{"formula": "LiNa3Te6Th2", "sg": "C2/m", "xc": "r2SCAN+rVV10 shifted to the HSE06 gap", "computed absorption onset relative to the band gap [eV]": 0.42, "direct absorption onset at α = 10 μm⁻¹ [eV]": 2.83, "direct-transition absorption coefficient α(589 nm) [per μm]": 0.00, "photovoltaic efficiency limit of a 0.5 μm film from direct optical transitions [%]": 9.4}
{"formula": "bismuth nickel oxide", "sg": "R3", "xc": "r2SCAN+U shifted to the HSE06 gap", "computed absorption onset relative to the band gap [eV]": 0.32, "direct absorption onset at α = 10 μm⁻¹ [eV]": 2.05, "direct-transition absorption coefficient α(589 nm) [per μm]": 30, "photovoltaic efficiency limit of a 0.5 μm film from direct optical transitions [%]": 18.7}
{"formula": "BaS4Sc2", "sg": "Pnma", "xc": "r2SCAN shifted to the HSE06 gap", "computed absorption onset relative to the band gap [eV]": 0.63, "direct absorption onset at α = 10 μm⁻¹ [eV]": 3.42, "direct-transition absorption coefficient α(589 nm) [per μm]": 0.00, "photovoltaic efficiency limit of a 0.5 μm film from direct optical transitions [%]": 6.0}
{"formula": "Br6IK2Na", "sg": "P-1", "xc": "r2SCAN+rVV10 shifted to the HSE06 gap", "computed absorption onset relative to the band gap [eV]": 0.10, "direct absorption onset at α = 10 μm⁻¹ [eV]": 2.48, "direct-transition absorption coefficient α(589 nm) [per μm]": 0.00, "photovoltaic efficiency limit of a 0.5 μm film from direct optical transitions [%]": 12.5}
{"formula": "Cs4Se8Sm3Tm", "sg": "R-3m", "xc": "r2SCAN+rVV10 shifted to the HSE06 gap", "remark": "4f levels left out", "computed absorption onset relative to the band gap [eV]": 0.59, "direct absorption onset at α = 10 μm⁻¹ [eV]": 3.28, "direct-transition absorption coefficient α(589 nm) [per μm]": 0.00, "photovoltaic efficiency limit of a 0.5 μm film from direct optical transitions [%]": 3.0}
{"formula": "F5Fe3O", "sg": "C2/m", "xc": "r2SCAN+U shifted to the HSE06 gap", "computed absorption onset relative to the band gap [eV]": 0.70, "direct absorption onset at α = 10 μm⁻¹ [eV]": 3.20, "direct-transition absorption coefficient α(589 nm) [per μm]": 0.00, "photovoltaic efficiency limit of a 0.5 μm film from direct optical transitions [%]": 4.1}
{"formula": "ordered In0.5Al0.5N", "sg": "Pmc21", "xc": "r2SCAN shifted to the HSE06 gap", "computed absorption onset relative to the band gap [eV]": 0.07, "direct absorption onset at α = 10 μm⁻¹ [eV]": 3.62, "direct-transition absorption coefficient α(589 nm) [per μm]": 0.00, "photovoltaic efficiency limit of a 0.5 μm film from direct optical transitions [%]": 10.4}
{"formula": "ZnScInTe3", "sg": "P21/m", "xc": "r2SCAN+rVV10 shifted to the HSE06 gap", "computed absorption onset relative to the band gap [eV]": 0.64, "direct absorption onset at α = 10 μm⁻¹ [eV]": 2.08, "direct-transition absorption coefficient α(589 nm) [per μm]": 12, "photovoltaic efficiency limit of a 0.5 μm film from direct optical transitions [%]": 15.1}
{"formula": "Cs4AgAuP2", "sg": "C2/m", "xc": "r2SCAN+rVV10 shifted to the HSE06 gap", "computed absorption onset relative to the band gap [eV]": 0.25, "direct absorption onset at α = 10 μm⁻¹ [eV]": 2.28, "direct-transition absorption coefficient α(589 nm) [per μm]": 8.2, "photovoltaic efficiency limit of a 0.5 μm film from direct optical transitions [%]": 25.6}
{"formula": "EuBr2·6H2O", "sg": "P321", "xc": "r2SCAN+rVV10 shifted to the HSE06 gap", "computed absorption onset relative to the band gap [eV]": 1.91, "direct absorption onset at α = 10 μm⁻¹ [eV]": 7.83, "direct-transition absorption coefficient α(589 nm) [per μm]": 0.00, "photovoltaic efficiency limit of a 0.5 μm film from direct optical transitions [%]": 5.3}
{"formula": "Ca4O9Ru2", "sg": "P21/c", "xc": "r2SCAN shifted to the HSE06 gap", "computed absorption onset relative to the band gap [eV]": 0.16, "direct absorption onset at α = 10 μm⁻¹ [eV]": 2.90, "direct-transition absorption coefficient α(589 nm) [per μm]": 0.00, "photovoltaic efficiency limit of a 0.5 μm film from direct optical transitions [%]": 8.4}
{"formula": "C10H4Cl2N2S", "sg": "P-1", "xc": "r2SCAN+rVV10 shifted to the HSE06 gap", "computed absorption onset relative to the band gap [eV]": 0.00, "direct-transition absorption coefficient α(589 nm) [per μm]": 0.00, "photovoltaic efficiency limit of a 0.5 μm film from direct optical transitions [%]": 19.1}
{"formula": "Pb2HgCl4", "sg": "C2/m", "xc": "r2SCAN+rVV10 shifted to the HSE06 gap", "computed absorption onset relative to the band gap [eV]": 0.02, "direct absorption onset at α = 10 μm⁻¹ [eV]": 3.32, "direct-transition absorption coefficient α(589 nm) [per μm]": 0.00, "photovoltaic efficiency limit of a 0.5 μm film from direct optical transitions [%]": 15.1}
{"formula": "KCdPdCl6", "sg": "C2", "xc": "r2SCAN+rVV10 shifted to the HSE06 gap", "computed absorption onset relative to the band gap [eV]": 0.05, "direct absorption onset at α = 10 μm⁻¹ [eV]": 3.21, "direct-transition absorption coefficient α(589 nm) [per μm]": 0.49, "photovoltaic efficiency limit of a 0.5 μm film from direct optical transitions [%]": 10.1}
{"formula": "C24H14F12N4O8Rh2", "sg": "P-1", "xc": "r2SCAN+rVV10 shifted to the HSE06 gap", "computed absorption onset relative to the band gap [eV]": 0.00, "direct absorption onset at α = 10 μm⁻¹ [eV]": 1.46, "direct-transition absorption coefficient α(589 nm) [per μm]": 0.00, "photovoltaic efficiency limit of a 0.5 μm film from direct optical transitions [%]": 20.8}
{"formula": "As4Ba3Sn", "sg": "Pnma", "xc": "r2SCAN+rVV10 shifted to the HSE06 gap", "computed absorption onset relative to the band gap [eV]": 0.15, "direct absorption onset at α = 10 μm⁻¹ [eV]": 1.31, "direct-transition absorption coefficient α(589 nm) [per μm]": 26, "photovoltaic efficiency limit of a 0.5 μm film from direct optical transitions [%]": 28.0}